Calculated properties

compound; symmetry; method; remark; result
tetragonal zinc manganese oxide Zn₂MnO₄; P4₁22, No. 91; PBE+U; another spin order may be lower; magnetic moment per formula unit 3.00 μB
cubic cesium sodium samarium chloride Cs₂NaSmCl₆; Fm3̄m, No. 225; SCAN+rVV10; other calculations of this phase find no net moment; magnetic moment per formula unit 5.0 μB
Rb2KFeF5; Fmmm; r²SCAN+U; -; total spin moment 0.00 μB/formula unit
orthorhombic V₁₄WFe intermetallic; Cmmm, No. 65; r2SCAN; -; net magnetisation 2.06 μB per formula unit
tetragonal Co₂Rh intermetallic; I4/mcm, No. 140; WC; another spin order may be lower; total spin moment 4.02 μB/formula unit
tetragonal barium zirconium oxide Ba₂ZrO₄; P4/mmm, No. 123; r²SCAN+rVV10; -; magnetic moment per formula unit 0.00 μB
tetragonal hafnium titanium vanadium telluride Hf₂TiVTe₂; P4mm, No. 99; r²SCAN+D4; the magnetic order is undecided; net moment per formula unit 1.57 μB
orthorhombic NiSbO₂; C222₁, No. 20; PBEsol+U; other calculations of this phase find no net moment; total spin moment 1.01 μB per formula unit
Gd3NbO7; Cmcm; r2SCAN; the magnetic order is undecided; net magnetisation 0.00 μB per formula unit
orthorhombic terbium iron carbide Tb₂FeC₄; Ibam, No. 72; r2SCAN; 4f moments left out; net magnetisation 0.00 μB per formula unit
orthorhombic potassium copper titanium sulfide KCuTiS₃; Cmcm, No. 63; PBE; -; magnetic moment 0.00 μB per formula unit
rhombohedral Co₃Ni₂ intermetallic; R3̄m, No. 166; PBEsol; -; net moment per formula unit 6.10 μB
NiPd6Zn2Tl; P4/nmm; r2SCAN; -; magnetic moment 0.00 μB/formula unit
tetragonal Mn₆SiGeC₂; I4̄2m, No. 121; HSE06; "doubtful; another spin order may be lower"; total spin moment 23.68 μB/formula unit
orthorhombic magnesium bismuth nitride Mg₂BiN; Pnma, No. 62; HSE06; -; total magnetic moment per formula unit 0.00 μB
trigonal Tl₂SiTeO₆; P3̄1c, No. 163; r²SCAN+rVV10; -; total spin moment 0.00 μB/formula unit